| crystal | space group | method | formation energy [eV per atom] |
|---|---|---|---|
| TiSiAs | I4/mmm | r²SCAN+rVV10 | -0.6 |
| Nb₄C₂Te₃ | P6̄m2 | PBE | -0.4 |